Computed values

| Compound | Space group | System | Theory | Remark | Result |
|---|---|---|---|---|---|
| Cd3AsI2Br | Pm | at 300 K | r2SCAN+rVV10 | - | lattice thermal conductivity 0.43 W/(m K); isotopically pure lattice thermal conductivity 0.43 W/(m K); lattice thermal conductivity in 100 nm grains 0.36 W/(m K); lattice thermal diffusivity 0.38 mm²/s; isochoric heat capacity 1.13 MJ/(m³ K); heat capacity weighted anharmonic linewidth percent of frequency 6.3 |
| BiInSeS₂ | No. 11 | T/K = 300 | r2SCAN+rVV10 | - | lattice thermal conductivity 1.1 W/(m K); isotopically pure lattice thermal conductivity 1.1 W/(m K); lattice thermal conductivity in 100 nm grains 0.89 W/(m K); lattice thermal diffusivity 0.76 mm²/s; isochoric heat capacity 1.50 MJ/(m³ K); heat capacity weighted anharmonic linewidth percent of frequency 4.4 |
| LuBiO₃ | No. 161 | T/K = 300 | DFT-r2SCAN | - | lattice thermal conductivity (a) 3.5 W/(m K); lattice thermal conductivity (b) 3.5 W/(m K); lattice thermal conductivity (c) 3.5 W/(m K) |
| BaMg2Sb2 | P-3m1 | at 600 K | r2SCAN+rVV10 | - | lattice thermal conductivity (a) 3.4 W/(m K); lattice thermal conductivity (b) 3.4 W/(m K); lattice thermal conductivity (c) 3.2 W/(m K) |
| Li8GeO6 | P63cm | at 300 K | DFT-r2SCAN | - | lattice thermal conductivity (a) 7.6 W/(m K); lattice thermal conductivity (b) 7.6 W/(m K); lattice thermal conductivity (c) 7.2 W/(m K) |
| BaV(SO₄)₂ | No. 148 | T/K = 300 | r2SCAN+U | - | lattice thermal conductivity (a) 3.3 W/(m K); lattice thermal conductivity (b) 3.3 W/(m K); lattice thermal conductivity (c) 2.4 W/(m K) |
| La₂YScO₆ | No. 14 | T/K = 300 | DFT-r2SCAN | - | lattice thermal conductivity (a) 2.7 W/(m K); lattice thermal conductivity (b) 2.6 W/(m K); lattice thermal conductivity (c) 2.8 W/(m K) |
| orthorhombic La(CO₃)(OH) | No. 19 | T/K = 300 | DFT-r2SCAN | - | lattice thermal conductivity 1.8 W/(m K); isotopically pure lattice thermal conductivity 1.8 W/(m K); isochoric heat capacity 2.26 MJ/(m³ K) |
| Ba₆P₃O | No. 36 | T/K = 300 | r2SCAN+rVV10 | metallic, and in good metals electrons carry most of the heat; the lattice part leaves out scattering by electrons, so may be too high | lattice thermal conductivity (a) 1.0 W/(m K); lattice thermal conductivity (b) 0.91 W/(m K); lattice thermal conductivity (c) 1.5 W/(m K) |
| MgZrN₂ | No. 141 | T/K = 600 | DFT-r2SCAN | - | lattice thermal conductivity 5.9 W/(m K); isotopically pure lattice thermal conductivity 5.9 W/(m K); lattice thermal conductivity in 100 nm grains 3.9 W/(m K); lattice thermal diffusivity 1.7 mm²/s; isochoric heat capacity 3.36 MJ/(m³ K); heat capacity weighted anharmonic linewidth percent of frequency 4.2 |
| Mn2GaCr3Se8 | R-3m | at 300 K | DFT-r2SCAN | - | lattice thermal conductivity 6.9 W/(m K); isotopically pure lattice thermal conductivity 7.0 W/(m K); lattice thermal conductivity in 100 nm grains 3.5 W/(m K); lattice thermal diffusivity 3.8 mm²/s; isochoric heat capacity 1.79 MJ/(m³ K); heat capacity weighted anharmonic linewidth percent of frequency 0.89 |
| CrMoSe4 | P-6m2 | at 300 K | r2SCAN+rVV10 | metallic, and in good metals electrons carry most of the heat; the lattice part leaves out scattering by electrons, so may be too high | lattice thermal conductivity (a) 40 W/(m K); lattice thermal conductivity (b) 40 W/(m K); lattice thermal conductivity (c) 1.1 W/(m K) |